Simulation summary

Compound	Symmetry	Theory	Plasma frequency [eV]	RMS Fermi velocity [×10⁵ m/s]	Resistivity–mean free path product (ρλ) [×10⁻¹⁶ Ω m²]	Lowest plasma frequency ω_p [eV]	Largest principal plasma frequency [eV]	Resistivity–mean free path product along the best axis [×10⁻¹⁶ Ω m²]
CuFeNi	Imm2, orthorhombic	r²SCAN	6.90	6.57	8.05	6.41	7.60	5.66
B3IrTa	Cmcm, orthorhombic	r²SCAN	4.64	5.71	13.9	3.35	5.53	10.3
SbZr5	Cmmm, orthorhombic	r²SCAN	2.95	2.51	15.7	2.70	3.21	13.2
Ga2NTi6	P4/mmm, tetragonal	r²SCAN	2.22	1.88	20.0	1.99	2.32	18.1
Ta4V2Ga3C3	C2/c	r²SCAN	3.68	3.74	14.8	2.14	4.31	11.3
Al3C4Hf2	P6_3/mmc, hexagonal	r²SCAN	3.98	8.69	27.0	0.70	4.85	18.2
Au2RhY5	Pbam, orthorhombic	r²SCAN	2.13	2.31	28.5	1.62	2.76	21.1
Cu3PdZr4	Cm, monoclinic	r²SCAN	2.10	2.13	25.2	1.83	2.22	21.0